Ta4MoC4 (space group I4/m) by r2SCAN meta-GGA → volume-normalised absorption cross-section of a small spherical particle in water over 400–700 nm 13 μm²/μm³, volume-normalised absorption cross-section of a small spherical particle in water over 700–1350 nm 4.3 μm²/μm³
PtTa2V (space group No. 131) by r2SCAN meta-GGA → volume-normalised absorption cross-section of a small spherical particle in water over 400–700 nm 11 μm²/μm³, volume-normalised absorption cross-section of a small spherical particle in water over 700–1350 nm 3.2 μm²/μm³